First-principles data

Formula  Symmetry  Functional  Result
rutile ZnF<sub>2</sub>  P4<sub>2</sub>/mnm, tetragonal  LDA  volume of the unit cell (6 atoms) 66.60 Å³; volume per atom 11.10 Å³
Ge2N2O  Cmc21  LDA  unit cell volume (Z = 4) 273.2 Å³
trigonal AlSiTe<sub>3</sub>  P-31m, trigonal  HSE  unit cell volume (10 atoms) 315.3 Å³; volume per atom 31.53 Å³
1T-NiTe<sub>2</sub>  P-3m1, trigonal  GGA-PBE  volume of the unit cell (3 atoms) 69.74 Å³
L10 FePt  -  MEAM (force field)  unit cell volume (2 atoms) 26.67 Å³
monoclinic Pd<sub>4</sub>Au  C2/m, monoclinic  EAM (force field)  unit cell volume 151.8 Å³; number of atoms in the cell 10
CdSbO2Br  Cmcm  r²SCAN  cell volume 363.4 Å³; number of atoms in the cell 20; volume per atom 18.17 Å³
UAu4Al  F-43m  r²SCAN  volume of the conventional unit cell 480.7 Å³; number of formula units Z 4; volume per atom 20.03 Å³
BaPdSe  Cmcm  SevenNet-0 (machine-learned potential)  cell volume V 321.8 Å³; number of formula units Z 4
trigonal KCaBiI<sub>6</sub>  P312, trigonal  r²SCAN  unit cell volume 421.8 Å³; number of formula units Z 1
monoclinic LaY<sub>3</sub>In<sub>4</sub>O<sub>12</sub>  Pm, monoclinic  HSE  unit cell volume 263.1 Å³; number of formula units Z 1
orthorhombic Mo<sub>2</sub>RuNi  Pmmm, orthorhombic  revTPSS  volume of the unit cell 54.84 Å³; number of formula units Z 1